Calculated properties

formula, space group, theory, remark, result
GeSc2Se, #166, r²SCAN, -, magnetic moment 0.00 μB per formula unit
Ge3Nb5, #140, r²SCAN, -, total spin moment 0.00 μB/formula unit
BaLaCoO4, I4mm, AM05, other calculations of this phase find no net moment, magnetic moment 2.48 μB/formula unit
NiAs-type CrSe, P63/mmc, GGA-PBEsol, not the ground state, magnetic moment per formula unit 3.38 μB
Sr2Ag2BiAs, Pmmn, r2SCAN+rVV10, -, M_tot per f.u. 0.00 μ_B
AgAu3Se2, #166, HSE, -, total magnetic moment 0.00 μB per formula unit
paraguanajuatite (dibismuth triselenide), -, r²SCAN, -, total magnetic moment 0.00 μB per formula unit
MoS4Te, #10, vdW-DF-cx, another spin order may be lower, magnetic moment per formula unit 1.44 μB
GeO5PV, #2, r2SCAN+U, -, magnetic moment 0.00 μB/formula unit
Mo3O8Sn2, #160, r2SCAN+rVV10, -, total magnetic moment 0.00 μB/formula unit
NdO6RuSr2, #12, r2SCAN+rVV10, 4f moments left out, magnetic moment 0.00 μB/formula unit
CuNd2Zn, #225, r²SCAN, 4f moments left out, total magnetic moment per formula unit 0.00 μB
Co3Mg2O5, #119, vdW-DF-cx, another spin order may be lower, magnetic moment 7.49 μB per formula unit
Ge2N2Sr3, #11, r2SCAN+rVV10, -, M_tot per f.u. 0.00 μ_B
BaNi2S2, #139, r²SCAN, the magnetic order is undecided, total magnetic moment 2.0 μB per formula unit
HfMgS3, #148, r²SCAN, -, total magnetic moment 0.00 μB/formula unit
ordered inverse spinel dizinc titanate, -, r2SCAN+rVV10, -, net moment per formula unit 0.00 μB
AlCo2Si, #123, optB88-vdW, -, magnetic moment per formula unit 1.15 μB
NaO5Rb2Re, #107, r²SCAN, -, total magnetic moment 0.00 μB per formula unit
Hf4N4Tl3Zr2, #194, r²SCAN, -, total spin moment 0.00 μB/formula unit
Ga2SiO5, P63/mmc, r²SCAN, -, magnetic moment per formula unit 0.00 μB
beryllium polyphosphate, #121, r²SCAN, -, net moment per formula unit 0.00 μB
Ag2Cr6NaO12, #147, r²SCAN, another spin order may be lower, total magnetic moment per formula unit 14.99 μB
Rb2Te, Pnma, HSE06+D3, -, magnetic moment 0.00 μB/formula unit